Computed values

compound & symmetry & theory & result \\
\hline
La$_{2}$Pt$_{8}$As & #38 & DFT-r2SCAN & bulk modulus 170 GPa \\
Li3AmO4 & I4/mmm & DFT-r2SCAN & sizes of spin moments (with spin-orbit coupling, Am) 3.55 μB \\